DFT results

[r²SCAN+rVV10] ordered Mg₀.₅Zn₀.₅Se (No. 160), neutral zinc-site vacancy, Zn-rich: total moment difference (final − initial) = 0.0 Bohr magnetons
[r2SCAN] BaSiN₂ (No. 64), neutral silicon-site vacancy, Si-rich: total moment difference (final − initial) = 0.0 Bohr magnetons
[r²SCAN+rVV10] C17H15CdNO6 (C2/c), neutral C vacancy, site 8f at 0.12 0.21 0.29, C-rich: total moment difference (final − initial) = 0.0 Bohr magnetons
[r2SCAN] Ca2Nb2O7 (P21), neutral Ca vacancy, site 2a at 0.23 0.42 0.41, Ca-rich: total moment difference (final − initial) = 0.0 Bohr magnetons
[r2SCAN] YBiO₃ (No. 62), neutral bismuth-site vacancy, Bi-rich: total moment difference (final − initial) = 1 Bohr magnetons
[r2SCAN] pre-perovskite PbTiO₃ (No. 87), neutral lead-site vacancy, Pb-rich: total moment difference (final − initial) = 0.0 Bohr magnetons
[r²SCAN+U] double perovskite Ba₂NiMoO₆ (No. 225), neutral nickel-site vacancy, Ni-rich: total moment difference (final − initial) = 0.0 Bohr magnetons
[r²SCAN+U] Ca₂V₃O₈ (No. 12), neutral vanadium-site vacancy, site 4h at 0 0.27 0.5, V-rich: total moment difference (final − initial) = -5 Bohr magnetons
[r2SCAN] thortveitite-type Sc₂Ge₂O₇, neutral germanium-site vacancy, Ge-rich: total moment difference (final − initial) = 0.0 Bohr magnetons
[r2SCAN] ordered MgSn₀.₅Si₀.₅P₂ (No. 82), neutral tin-site vacancy, Sn-rich (remark: ends as P on Sn's site beside a vacancy of P): total moment difference (final − initial) = 0.0 Bohr magnetons
[r2SCAN] Zr₅Ti₇O₂₄ (No. 7), neutral zirconium-site vacancy, site 2a at 0 0.08 0, Zr-rich: total moment difference (final − initial) = 0.0 Bohr magnetons